DFT-r2SCAN run on Sc5Sn (Cmmm, #65) finished: first-neighbor distance r(Sc–Sc) = 3.17 Å, nearest-neighbour bond length d(Sc–Sn) = 3.17 Å
r2SCAN+rVV10 run on RbKBeI4 (P2_1/m, #11) finished: nearest-neighbour bond length d(Be–I) = 2.41 Å, nearest-neighbour bond length d(K–I) = 3.47 Å, nearest-neighbour bond length d(Rb–I) = 3.67 Å